Simulation summary

| compound | space group | functional | remark | bulk over shear modulus | longitudinal sound speed [km/s] | transverse sound speed [km/s] | mean sound speed [km/s] | Debye temperature [K] | minimum lattice thermal conductivity [W/(m K)] |
|---|---|---|---|---|---|---|---|---|---|
| Mo2Ni3Si Laves phase | - | r²SCAN | metallic, and in good metals electrons carry most of the heat | 1.85 | 7.02 | 3.94 | 4.38 | 569 | 1.6 |
| Cu5AuZn4 | P4/mmm | r²SCAN | metallic, and in good metals electrons carry most of the heat | 4.22 | 4.29 | 1.82 | 2.06 | 261 | 0.80 |
| CaCu5Al7 | Imm2 | r²SCAN | metallic, and in good metals electrons carry most of the heat | 1.40 | 6.70 | 4.05 | 4.47 | 543 | 1.4 |
| Fe3Pd4Cu | P4/mmm | r²SCAN | metallic, and in good metals electrons carry most of the heat | 2.72 | 5.13 | 2.55 | 2.86 | 357 | 1.0 |
| Ca2Pd6Sn | C2/m | r²SCAN | metallic, and in good metals electrons carry most of the heat | 3.19 | 4.31 | 2.03 | 2.28 | 254 | 0.65 |
| BeGeP2 | I-42d | r²SCAN | - | 1.28 | 7.38 | 4.56 | 5.03 | 577 | 1.4 |
| AgSO3 (silver dithionate) | P21/c | r²SCAN | - | 3.11 | 2.36 | 1.12 | 1.26 | 152 | 0.42 |
| Y2AgC | R-3m | r²SCAN | metallic, and in good metals electrons carry most of the heat | 1.99 | 4.61 | 2.53 | 2.82 | 304 | 0.70 |